First-principles data

Zr3C2 in P63/mmc
functional: GGA-PBE
volume of the unit cell (10 atoms): 159.1 Å³

Hf2PtNiGe2 in R3m
functional: r²SCAN
volume of the conventional unit cell (hexagonal axes): 320.3 Å³
number of atoms in the cell: 18

AlN in Fm-3m
functional: r²SCAN
unit cell volume: 66.18 Å³
number of formula units Z: 4
volume per atom: 8.273 Å³

InAl5Rb4 in Imm2
functional: PET-OMat-S (machine-learned potential)
cell volume: 680.1 Å³
number of formula units Z: 2

Mo4CoPt2Ni in Amm2
functional: r²SCAN
unit-cell volume: 225.8 Å³
number of atoms in the cell: 16

antiperovskite potassium auride oxide
functional: MACE-MPA-0 (machine-learned potential)
volume of the unit cell: 146.3 Å³
number of formula units Z: 1
volume per atom: 29.27 Å³

SrI2 in P-62m
functional: AM05
conventional cell volume: 336.7 Å³
number of atoms in the cell: 9

Cr8Sc7BiTe8O48 in P-1
functional: r2SCAN+U
unit cell volume (Z = 1): 820.8 Å³